At the DFT-r2SCAN level, monoclinic Hg2AuGaO4 (#10) shows a formation energy of -0.78 eV/atom. According to DFT-r2SCAN, monoclinic ordered Hg0.5Cd0.5O (#8) has a formation energy of -0.84 eV/atom. According to r2SCAN+rVV10, rhombohedral lanthanum aluminum oxide has a formation energy of -3.69 eV/atom. In experiments on it, the formation enthalpy is -3588 kJ/mol for La2Al2O6 (298 K). At the DFT-HSE06 level, cubic Cs2MgBeCl6 (#225) shows a formation energy of -1.76 eV/atom. At the r2SCAN+rVV10 level, orthorhombic CsHgIBr2 (#25) shows a formation energy of -1.11 eV/atom. According to PET-OMAD-S (machine-learned potential), LiCa3 (Pm-3m) has a formation energy of 0.05 eV/atom. According to r2SCAN+rVV10, Li5B4C6 (C2/m) has a formation energy of -0.35 eV/atom. At the DFT-r2SCAN level, BaTiGe3O9 (P-6c2) shows a formation energy of -2.40 eV/atom. At the DFT-r2SCAN level, monoclinic potassium heptafluoroprotactinate(V) (#15) shows a formation energy of -3.77 eV/atom. According to r2SCAN+rVV10, monoclinic caesium dicyanamide (#5) has a formation energy of -0.26 eV/atom. At the DFT-r2SCAN level, MnSb2O6 (P-31m) shows a formation energy of -1.65 eV/atom. According to DFT-r2SCAN, cubic K4H3Cl (#221) (remark: doubtful: it includes the strain energy of another functional's geometry) has a formation energy of -0.74 eV/atom. At the DFT-r2SCAN level, rhombohedral Na5AgAs2 (#166) shows a formation energy of -0.49 eV/atom. At the r2SCAN+U level, tetragonal chromium orthoniobate (#109) shows a formation energy of -2.75 eV/atom. At the r2SCAN+rVV10 level, orthorhombic YTeCl (#59) shows a formation energy of -2.09 eV/atom. At the DFT-r2SCAN level, orthorhombic BaZr2N2Se2 (#71) shows a formation energy of -1.99 eV/atom. According to r2SCAN+rVV10, BiRhCl6 (R-3) has a formation energy of -1.01 eV/atom. At the r2SCAN+rVV10 level, Rb3TaO4 (P213) shows a formation energy of -2.43 eV/atom. According to r2SCAN+rVV10, cubic perovskite RbYbF3 has a formation energy of -3.60 eV/atom. According to r2SCAN+rVV10, Li2Ba3AgAs3 (P-6m2) has a formation energy of -1.09 eV/atom. According to DFT-r2SCAN, cubic Rb3TlF6 (#225) has a formation energy of -2.60 eV/atom. According to DFT-r2SCAN, hexagonal InNbS2 (#187) has a formation energy of -1.04 eV/atom. At the PET-OMat-S (machine-learned potential) level, TaWAl6 (Cmmm) shows a formation energy of -0.23 eV/atom. According to DFT-r2SCAN, orthorhombic Ru4Pt4Sb (#51) has a formation energy of -0.07 eV/atom. At the r2SCAN+U level, Ag3Cr2F12 (C2/m) shows a formation energy of -2.10 eV/atom. According to DFT-r2SCAN, cubic La6Al2CN (#225) has a formation energy of -0.59 eV/atom. At the r2SCAN+U+rVV10 level, triclinic Fe2MoI6 (#2) shows a formation energy of -0.38 eV/atom. At the DFT-r2SCAN level, orthorhombic Ba2CaGa2Al2 (#71) shows a formation energy of -0.37 eV/atom. According to DFT-r2SCAN, trigonal BaSi2B2O8 (#147) has a formation energy of -2.99 eV/atom. According to r2SCAN+rVV10, WO2F (Imma) has a formation energy of -2.46 eV/atom. According to DFT-r2SCAN, CsTaF6 (P42/mcm) has a formation energy of -3.52 eV/atom. According to DFT-PBEsol, tetragonal AIS has a formation energy of -0.43 eV/atom.